Calculated properties

rhombohedral GaSc2YN4 [No. 160]
functional: PET-MAD-S 1.6 (machine-learned potential)
unit cell volume (hexagonal axes): 278.1 Å³
number of atoms in the cell: 24
volume per atom: 11.59 Å³

monoclinic BiAlS2 [No. 13]
functional: DFT-PBEsol
volume of the conventional unit cell: 172.7 Å³
number of atoms in the cell: 8
volume per atom: 21.58 Å³

Li2AgB2 [P-3m1]
functional: DFT-r2SCAN
volume of the conventional unit cell: 118.4 Å³
number of formula units Z: 2

hexagonal Lu2TeSeH2 [No. 187]
functional: DFT (LDA)
cell volume V: 93.90 Å³
number of atoms in the cell: 6

monoclinic calcium metavanadate [No. 12]
functional: DFT-PBEsol
unit cell volume: 262.7 Å³
number of formula units Z: 2
volume per atom: 14.60 Å³

Ba2ZrHfO6 [P4/mmm]
functional: DFT-PBE
volume of the conventional unit cell: 149.3 Å³
number of formula units Z: 1
volume per atom: 14.93 Å³

rhombohedral Sc3Li3As4 [No. 166]
functional: DFT-r2SCAN
conventional cell volume (hexagonal axes, Z = 3): 530.4 Å³

B4C [Cm]
functional: SCAN
conventional cell volume (30 atoms): 215.1 Å³

orthorhombic Mn2WB4 [No. 71]
functional: DFT-r2SCAN
unit cell volume (14 atoms): 119.6 Å³

monoclinic TaW3 [No. 10]
functional: EAM (force field)
unit cell volume: 65.17 Å³
number of formula units Z: 1

orthorhombic Cu3PAs [No. 25]
functional: DFT-PBE
unit cell volume (Z = 1): 84.45 Å³

monoclinic NiPtGe2 [No. 11]
functional: DFT-PBE
unit cell volume: 122.8 Å³
number of formula units Z: 2

monoclinic RhZnCa2O6 [No. 12]
functional: DFT-r2SCAN
unit cell volume (20 atoms): 229.8 Å³

cubic TcInBa2O6 [No. 225]
functional: DFT-r2SCAN
volume of the conventional unit cell (Z = 4): 557.6 Å³

Pd4Ag2MgZn [P4/mmm]
functional: PET-MAD-S 1.6 (machine-learned potential)
unit cell volume: 123.0 Å³
number of formula units Z: 1

BaMgPH [P3m1]
functional: mBEEF
unit cell volume: 86.45 Å³
number of atoms in the cell: 4